Within HSE06, V<sub>3</sub>BaO<sub>8</sub> (space group P2<sub>1</sub>/m) is found to have a magnetic moment of 0.00 μB/formula unit.

Cr<sub>3</sub>Fe<sub>2</sub>S<sub>6</sub> (space group P31m) was studied in PBE, where its magnetic moment equals 2.00 μB/formula unit.

BaAuSe<sub>2</sub>O<sub>6</sub> (space group C2/c) was studied in r2SCAN, where its magnetic moment equals 0.00 μB/formula unit.

Within r2SCAN+rVV10, Sn<sub>2</sub>Te<sub>3</sub> (space group R-3m) is found to have a magnetic moment of 0.00 μB/formula unit.

Pb<sub>3</sub>Sr (space group I4/mmm) was studied in LDA, where its magnetic moment equals 0.00 μB/formula unit.

Mn<sub>3</sub>HgSe<sub>3</sub>Te (space group P3m1) was studied in HISS (remark: not the ground state), where its magnetic moment equals 15.00 μB/formula unit.

Rh<sub>2</sub>Zn<sub>3</sub>GeO<sub>8</sub> (space group C2/m) was studied in r2SCAN, where its magnetic moment equals 0.00 μB/formula unit.

FeNa<sub>4</sub>O<sub>2</sub>F<sub>3</sub> (space group P-3m1) was studied in r2SCAN+U, where its magnetic moment equals 5.0 μB/formula unit.